DFT results

Formula, Symmetry, Case, Theory, Sommerfeld coefficient [mJ/(mol K²)]
gamma′-TaCo₃, -, applied [001]–[110] shear of +1.5%, PBEsol+DMFT, 11.544
NbW, "P4/nmm, tetragonal", -, PBEsol+DMFT, 2.832